DFT results

We ran r²SCAN on the sodium calcium titanium sulfide Na2CaTiS4 (space group No. 3) and found that its volume of the conventional unit cell (8 atoms) is 166.8 Å³. We ran r²SCAN+rVV10 on Sc2TeS2 (space group Immm) and found that its volume of the conventional unit cell is 248.2 Å³ and its number of atoms in the cell is 10. When the yttrium scandium aluminum nitride YScAlN3 (space group No. 156) is calculated with PBEsol, the volume of the conventional unit cell (6 atoms) is 67.42 Å³. When the francium cesium hydride Fr2CsH3 (space group No. 63) is calculated with r²SCAN, the volume of the conventional unit cell (24 atoms) is 750.5 Å³.